Within DFT (r2SCAN), Sc₂TiCo₃ in Cmmm is found to have a plasma frequency ωp of 4.62 eV, a vF,rms of 5.91 ×10⁵ m/s, a ρ0λ product of 13.9 ×10⁻¹⁶ Ω m², a minimum plasma frequency of 4.13 eV, a maximum plasma energy ħω_p of 4.91 eV and a ρ0λ along the best axis of 12.3 ×10⁻¹⁶ Ω m². MgHfZrIn in P4/nmm was studied in DFT (r2SCAN), where its worst-axis resistivity scaling figure of merit ρ0 × λ equals 21.8 ×10⁻¹⁶ Ω m². ErTiSi(100) in P4/nmm (top layer ErTiSi, then ErTiSi) was studied in DFT (r2SCAN), where its vacuum work function equals 3.58 eV. Zr vacancy in 1T-ZrS2 in P-3m1 was studied in r2SCAN+rVV10 with HSE06 band edges, where its ZPL energy for hole capture by the -4 charge state equals 0.88 eV, its structural relaxation energy after a defect of charge -4 captures a hole equals 0.24 eV, its Eem (radiative h⁺ capture, initial charge -4) equals 0.63 eV and its spectral width of the emission at T = 300 K (h⁺ capture, initial q = -4) equals 0.26 eV. YZn₁₂(100) in I4/mmm (top layer half a layer of Zn, then Zn and 4 Zn and, on the other side, top layer half a layer of Zn, then YZn₄) was studied in DFT (r2SCAN), where its average surface energy equals 1.17 J m-2 and its average of the principal surface stresses (mean of both faces, tension positive) equals 1.3 N/m. Within a dielectric-dependent hybrid + spin-orbit coupling, LaScO3/K0.5Ag0.5TaO3 on NdScO3(001) is found to have a valence band discontinuity ΔEv (positive if higher in LaScO₃) of -0.249 eV, a theoretical bandgap of LaScO₃ of 6.184 eV and a theoretical bandgap of K₀.₅Ag₀.₅TaO₃ of 3.565 eV. Lithium incorporated on the calcium sublattice in clinopyroxene CaZnGe₂O₆ was studied in r2SCAN with HSE06 band edges (remark: further charges may be stable), where its E(0/-) - E_VBM equals 0.99 eV and its E_CBM - E(0/-) equals 3.51 eV. CuPd₃O₄ in Pnnm (temperature: 300) was studied in Boltzmann equation in r2SCAN+U (remark: without scattering by spins), where its average κ_lat (r2SCAN+U, 300 K) equals 54.5 W m⁻¹ K⁻¹, its κ_lat along the lowest-conductivity axis (T = 300 K, BTE, r²SCAN+U) equals 53.38 W m⁻¹ K⁻¹ and its lattice thermal conductivity anisotropy κ_max/κ_min at 300 K (r2SCAN+U, BTE) equals 1.06.